amorphous Ga66Zn18In8Sn8 oxide was studied in r²SCAN+rVV10 (remark: a learned potential made the glass; this method failed its lab check; its conductivities tend to be low), where its Allen-Feldman thermal conductivity at 300 K equals 0.828 W/(m K) and its thermal diffusivity at 300 K equals 0.320 mm²/s.

Within r²SCAN+rVV10, the hexagonal InGaO3 (11-20)/tetragonal copper gallium diselenide (101) interface is found to have a work of separation of 1.02 J/m², a shortest distance across of 1.79 Å and an interface dipole of -0.804 eV.

Mg2ZnWN4 (I-42m, #121) (calculated at 300 K) was studied in r2SCAN, where its lattice thermal conductivity within one 100 nm grain (a) equals 16 W/(m K), its lattice thermal conductivity within one 100 nm grain (b) equals 16 W/(m K) and its lattice thermal conductivity within one 100 nm grain (c) equals 11 W/(m K).

In3Al2N5 (P3, #143) was studied in r2SCAN, where its volume equals 13.5 Å³/atom.

Within r²SCAN+SOC, C6H10FNO4 (P-1, #2) is found to have a valence spin splitting of 0.00 meV, a valence spin splitting coefficient α of 0.00 eV Å, a conduction spin splitting of 0.00 meV and a conduction spin splitting coefficient α of 0.00 eV Å.

ScAs on AlGaAs2(110) was studied in r2SCAN, where its interface energy equals 0.734 J/m².

Within EAM (force field), CoPd2Ni (R3m) is found to have a lowest optical phonon at the zone centre (negative if imaginary) of 40.57 cm⁻¹.

Within r2SCAN, YTi2Al20 (Fd-3m, #227) is found to have a nearest neighbours (Ti–Al) of 2.58 Å, a nearest neighbours (Al–Al) of 2.70 Å and a nearest neighbours (Y–Al) of 3.15 Å.